DFT-r2SCAN predicts that PdPb2 [I4/mcm] has an average Bader volume per Pd atom of 19.5 Å³ and an average Bader volume per Pb atom of 25.7 Å³.